crystal & space group & theory & volume [Å³/atom] \\
\hline
BeMgTe$_2$ & P-4m2 & r²SCAN+rVV10 & 27.6 \\
Ga$_2$In$_3$Sb$_5$ & C2 & r²SCAN+rVV10 & 32.0 \\